{"formula": "Y3ScZn2 intermetallic", "sg": "No. 123", "xc": "DFT (r2SCAN)", "Zn quadrupolar coupling constant C_Q (absolute value) [MHz]": 2.01, "highest nuclear quadrupole resonance frequency of zinc [MHz]": 0.602}
{"formula": "LaAuZn intermetallic", "sg": "No. 194", "xc": "DFT (r2SCAN)", "Zn quadrupolar coupling constant C_Q (absolute value) [MHz]": 31.1, "highest nuclear quadrupole resonance frequency of zinc [MHz]": 9.34}
{"formula": "La8Ru2Zn intermetallic", "sg": "No. 12", "xc": "DFT (r2SCAN)", "Zn quadrupolar coupling constant C_Q (absolute value) [MHz]": 32.2, "highest nuclear quadrupole resonance frequency of zinc [MHz]": 9.10}
{"formula": "scandium indium sulfide (ScInS3)", "sg": "No. 11", "xc": "r2SCAN+rVV10", "In quadrupolar coupling constant C_Q (absolute value) [MHz]": 286, "highest nuclear quadrupole resonance frequency of indium [MHz]": 46.6}
{"formula": "KCuHfSe2S", "sg": "No. 63", "xc": "DFT (r2SCAN)", "Cu quadrupolar coupling constant C_Q (absolute value) [MHz]": 9.84, "highest nuclear quadrupole resonance frequency of copper [MHz]": 5.14, "electric field gradient V_zz at Hf [×10²¹ V/m²]": 4.34, "Hf quadrupolar asymmetry parameter η_Q": 0.93, "Hf quadrupolar coupling constant C_Q (absolute value) [MHz]": 353, "highest nuclear quadrupole resonance frequency of hafnium [MHz]": 68.7}
{"formula": "CaCo2CP", "sg": "No. 63", "xc": "DFT (r2SCAN)", "Co quadrupolar coupling constant C_Q (absolute value) [MHz]": 43.2, "highest nuclear quadrupole resonance frequency of cobalt [MHz]": 9.22, "electric field gradient V_zz at C [×10²¹ V/m²]": -3.45, "C quadrupolar asymmetry parameter η_Q": 0.53, "electric field gradient V_zz at P [×10²¹ V/m²]": 1.40, "P quadrupolar asymmetry parameter η_Q": 0.50}
{"formula": "zinc cobalt bromide (Zn2CoBr6)", "sg": "No. 72", "xc": "r2SCAN+U+rVV10", "Co quadrupolar coupling constant C_Q (absolute value) [MHz]": 31.2, "highest nuclear quadrupole resonance frequency of cobalt [MHz]": 6.44}
{"formula": "Ti6GaSb", "sg": "Amm2", "xc": "DFT (r2SCAN)", "Sb quadrupolar coupling constant C_Q (absolute value) [MHz]": 56.5, "highest nuclear quadrupole resonance frequency of antimony [MHz]": 16.9}
{"formula": "barium indium nitride (Ba4In2N)", "sg": "No. 141", "xc": "DFT (r2SCAN)", "N quadrupolar coupling constant C_Q (absolute value) [MHz]": 0.400, "highest nuclear quadrupole resonance frequency of nitrogen [MHz]": 0.300}
{"formula": "LiNpI6", "sg": "P-31m", "xc": "r2SCAN+rVV10", "I quadrupolar coupling constant C_Q (absolute value) [MHz]": 339, "highest nuclear quadrupole resonance frequency of iodine [MHz]": 99.2}
{"formula": "C10H4ClNO2S2", "sg": "No. 62", "xc": "r2SCAN+rVV10", "Cl quadrupolar coupling constant C_Q (absolute value) [MHz]": 12.9, "highest nuclear quadrupole resonance frequency of chlorine [MHz]": 6.74}
{"formula": "Li7N2Cl", "sg": "No. 166", "xc": "DFT (r2SCAN)", "Cl quadrupolar coupling constant C_Q (absolute value) [MHz]": 1.74, "highest nuclear quadrupole resonance frequency of chlorine [MHz]": 0.872}
{"formula": "VRu2Pd intermetallic", "sg": "No. 123", "xc": "DFT (r2SCAN)", "Ru quadrupolar coupling constant C_Q (absolute value) [MHz]": 11.2, "highest nuclear quadrupole resonance frequency of ruthenium [MHz]": 3.35, "electric field gradient V_zz at Pd [×10²¹ V/m²]": -1.14, "Pd quadrupolar asymmetry parameter η_Q": 0.00, "Pd quadrupolar coupling constant C_Q (absolute value) [MHz]": 18.2, "highest nuclear quadrupole resonance frequency of palladium [MHz]": 5.45}
{"formula": "bismuth rhenium oxide (Bi2ReO6)", "sg": "No. 41", "xc": "DFT (r2SCAN)", "Re quadrupolar coupling constant C_Q (absolute value) [MHz]": 711, "highest nuclear quadrupole resonance frequency of rhenium [MHz]": 207}
{"formula": "Zn2GaAsO6", "sg": "No. 15", "xc": "DFT (r2SCAN)", "Ga quadrupolar coupling constant C_Q (absolute value) [MHz]": 24.9, "highest nuclear quadrupole resonance frequency of gallium [MHz]": 12.5, "electric field gradient V_zz at As [×10²¹ V/m²]": 3.27, "As quadrupolar asymmetry parameter η_Q": 0.99, "As quadrupolar coupling constant C_Q (absolute value) [MHz]": 24.6, "highest nuclear quadrupole resonance frequency of arsenic [MHz]": 14.2}
{"formula": "Ti2NiIrCu2Ga2", "sg": "No. 115", "xc": "DFT (r2SCAN)", "Ni quadrupolar coupling constant C_Q (absolute value) [MHz]": 0.601, "highest nuclear quadrupole resonance frequency of nickel [MHz]": 0.301, "electric field gradient V_zz at Ga [×10²¹ V/m²]": -0.66, "Ga quadrupolar asymmetry parameter η_Q": 0.43, "Ga quadrupolar coupling constant C_Q (absolute value) [MHz]": 2.73, "highest nuclear quadrupole resonance frequency of gallium [MHz]": 1.41}
{"formula": "sodium barium vanadium oxide (NaBaVO4)", "sg": "No. 63", "xc": "DFT (r2SCAN)", "Ba quadrupolar coupling constant C_Q (absolute value) [MHz]": 11.8, "highest nuclear quadrupole resonance frequency of barium [MHz]": 6.50, "electric field gradient V_zz at V [×10²¹ V/m²]": -2.50, "V quadrupolar asymmetry parameter η_Q": 0.54, "V quadrupolar coupling constant C_Q (absolute value) [MHz]": 3.14, "highest nuclear quadrupole resonance frequency of vanadium [MHz]": 0.653}
{"formula": "Mg5GaAl2 intermetallic", "sg": "No. 63", "xc": "DFT (r2SCAN)", "Al quadrupolar coupling constant C_Q (absolute value) [MHz]": 3.69, "highest nuclear quadrupole resonance frequency of aluminum [MHz]": 1.09}
{"formula": "Ca2Ga3Al2 intermetallic", "sg": "No. 12", "xc": "DFT (r2SCAN)", "Al quadrupolar coupling constant C_Q (absolute value) [MHz]": 7.55, "highest nuclear quadrupole resonance frequency of aluminum [MHz]": 2.17}
{"formula": "molybdenum cobalt arsenide (MoCoAs)", "sg": "No. 62", "xc": "DFT (r2SCAN)", "Co quadrupolar coupling constant C_Q (absolute value) [MHz]": 5.24, "highest nuclear quadrupole resonance frequency of cobalt [MHz]": 1.09, "electric field gradient V_zz at As [×10²¹ V/m²]": -2.77, "As quadrupolar asymmetry parameter η_Q": 0.41, "As quadrupolar coupling constant C_Q (absolute value) [MHz]": 20.8, "highest nuclear quadrupole resonance frequency of arsenic [MHz]": 10.7}
{"formula": "CaGa2Al intermetallic", "sg": "No. 62", "xc": "DFT (r2SCAN)", "Al quadrupolar coupling constant C_Q (absolute value) [MHz]": 4.19, "highest nuclear quadrupole resonance frequency of aluminum [MHz]": 1.21}
{"formula": "lithium barium gadolinium sulfide (LiBaGdS3)", "sg": "No. 63", "xc": "DFT (r2SCAN)", "Ba quadrupolar coupling constant C_Q (absolute value) [MHz]": 6.80, "highest nuclear quadrupole resonance frequency of barium [MHz]": 3.57, "electric field gradient V_zz at Gd [×10²¹ V/m²]": 3.97, "Gd quadrupolar asymmetry parameter η_Q": 0.53, "Gd quadrupolar coupling constant C_Q (absolute value) [MHz]": 122, "highest nuclear quadrupole resonance frequency of gadolinium [MHz]": 63.7}
{"formula": "Sc3RuRh2Ga3", "sg": "P-62m", "xc": "DFT (r2SCAN)", "Ga quadrupolar coupling constant C_Q (absolute value) [MHz]": 20.7, "highest nuclear quadrupole resonance frequency of gallium [MHz]": 11.3}
{"formula": "Sc2NiCuC", "sg": "P4/mmm", "xc": "DFT (r2SCAN)", "Ni quadrupolar coupling constant C_Q (absolute value) [MHz]": 24.0, "highest nuclear quadrupole resonance frequency of nickel [MHz]": 12.0, "electric field gradient V_zz at Cu [×10²¹ V/m²]": -0.83, "Cu quadrupolar asymmetry parameter η_Q": 0.00, "Cu quadrupolar coupling constant C_Q (absolute value) [MHz]": 4.44, "highest nuclear quadrupole resonance frequency of copper [MHz]": 2.22}
{"formula": "rubidium barium chromium fluoride (RbBaCrF6)", "sg": "No. 74", "xc": "r2SCAN+U", "Ba quadrupolar coupling constant C_Q (absolute value) [MHz]": 60.5, "highest nuclear quadrupole resonance frequency of barium [MHz]": 30.8, "electric field gradient V_zz at Cr [×10²¹ V/m²]": 7.30, "Cr quadrupolar asymmetry parameter η_Q": 0.00, "Cr quadrupolar coupling constant C_Q (absolute value) [MHz]": 26.5, "highest nuclear quadrupole resonance frequency of chromium [MHz]": 13.2}
{"formula": "RbLuP2O7", "sg": "P21/c", "xc": "DFT (r2SCAN)", "Lu quadrupolar coupling constant C_Q (absolute value) [MHz]": 656, "highest nuclear quadrupole resonance frequency of lutetium [MHz]": 136}
{"formula": "C14H26CoO20S2", "sg": "No. 2", "xc": "r2SCAN+U+rVV10", "S quadrupolar coupling constant C_Q (absolute value) [MHz]": 3.51, "highest nuclear quadrupole resonance frequency of sulfur [MHz]": 1.89}
{"formula": "KNiAsO4·H2O", "sg": "No. 31", "xc": "r2SCAN+U", "Ni quadrupolar coupling constant C_Q (absolute value) [MHz]": 4.60, "highest nuclear quadrupole resonance frequency of nickel [MHz]": 2.30, "electric field gradient V_zz at H [×10²¹ V/m²]": 3.58, "H quadrupolar asymmetry parameter η_Q": 0.07, "H quadrupolar coupling constant C_Q (absolute value) [MHz]": 0.248, "highest nuclear quadrupole resonance frequency of hydrogen [MHz]": 0.190}
{"formula": "Hf5Zr2Co2Pd intermetallic", "sg": "No. 127", "xc": "DFT (r2SCAN)", "Co quadrupolar coupling constant C_Q (absolute value) [MHz]": 83.6, "highest nuclear quadrupole resonance frequency of cobalt [MHz]": 17.8, "electric field gradient V_zz at Pd [×10²¹ V/m²]": 4.06, "Pd quadrupolar asymmetry parameter η_Q": 0.00, "Pd quadrupolar coupling constant C_Q (absolute value) [MHz]": 64.8, "highest nuclear quadrupole resonance frequency of palladium [MHz]": 19.4}
{"formula": "SrHfSiO5", "sg": "C2/c", "xc": "DFT (r2SCAN)", "Hf quadrupolar coupling constant C_Q (absolute value) [MHz]": 3564, "highest nuclear quadrupole resonance frequency of hafnium [MHz]": 755, "electric field gradient V_zz at Si [×10²¹ V/m²]": -0.73, "Si quadrupolar asymmetry parameter η_Q": 0.60}
{"formula": "K2ZnSbH", "sg": "No. 11", "xc": "r2SCAN+rVV10", "Sb quadrupolar coupling constant C_Q (absolute value) [MHz]": 147, "highest nuclear quadrupole resonance frequency of antimony [MHz]": 42.8, "electric field gradient V_zz at H [×10²¹ V/m²]": 0.66, "H quadrupolar asymmetry parameter η_Q": 0.06, "H quadrupolar coupling constant C_Q (absolute value) [MHz]": 0.045, "highest nuclear quadrupole resonance frequency of hydrogen [MHz]": 0.035}
{"formula": "zirconium indium nitride (Zr4InN)", "sg": "No. 10", "xc": "DFT (r2SCAN)", "N quadrupolar coupling constant C_Q (absolute value) [MHz]": 0.874, "highest nuclear quadrupole resonance frequency of nitrogen [MHz]": 0.704}